r2SCAN+rVV10 run on ReWSSe₃ (No. 31) finished: volume of the conventional unit cell (12 atoms) = 238.3 Å³, volume per atom = 19.86 Å³
MACE-MPA-0 (machine-learned potential) run on V₂ZrSiC₄ (No. 156) finished: volume of the conventional unit cell = 97.57 Å³, number of atoms in the cell = 8
optB88-vdW run on black As (remark: doubtful: it relaxed to a cell whose proportions differ from the given one's by over 8%) finished: volume of the conventional unit cell = 201.3 Å³, number of atoms in the cell = 8
r2SCAN meta-GGA run on Ga₂InAs₂Sb (No. 156) finished: volume of the conventional unit cell = 160.6 Å³, number of atoms in the cell = 6
optB88-vdW run on BaSrCa2I8 (Immm) finished: volume of the conventional unit cell = 1134 Å³, number of formula units Z = 2
optB86b-vdW run on LaAl3 (Pm-3m) finished: volume of the conventional unit cell = 87.64 Å³, number of formula units Z = 1
DFT (PBEsol) run on TaAu₃S₄ (No. 215) finished: volume of the conventional unit cell (Z = 1) = 201.5 Å³
r2SCAN meta-GGA run on Ba4Sr8Mg3In (I4mm) finished: volume of the conventional unit cell (Z = 2) = 1560 Å³, volume per atom = 48.75 Å³
DFT (PBE) run on TaAsP (No. 8) finished: volume of the conventional unit cell (Z = 8) = 412.5 Å³, volume per atom = 17.19 Å³
DFT (PBEsol) run on Zn₄CdS₃Se₂ (No. 119) finished: volume of the conventional unit cell = 429.3 Å³, number of formula units Z = 2
DFT-LDA run on CdTiO2S (P4/mmm) finished: volume of the conventional unit cell = 69.47 Å³, number of atoms in the cell = 5, volume per atom = 13.89 Å³
BLYP run on LiIO3 (P63) finished: volume of the conventional unit cell = 149.3 Å³, number of atoms in the cell = 10